DFT results

BeZnSe2 in Pmc21 / MS1 / unit cell volume (8 atoms) 159.8 Å³
Ag2HfTiO5 in I4/mmm / r2SCAN / volume of the unit cell 480.6 Å³ / number of formula units Z 4
TaSiCl8 in Pm / r2SCAN+rVV10 / unit cell volume 523.0 Å³ / number of atoms in the cell 20
TaPt3 in P21/m / revPBE / unit cell volume (Z = 4) 257.4 Å³